DFT results

BaSrCuGe3 (Fmmm, #69) | r²SCAN | unit cell volume (Z = 8): 1216 Å³